Simulation summary

| formula | symmetry | functional | unit cell volume [Å³] | number of atoms in the cell |
|---|---|---|---|---|
| CaAg2Ga3 | P6/mmm, no. 191 | BEEF-vdW | 123.4 | 6 |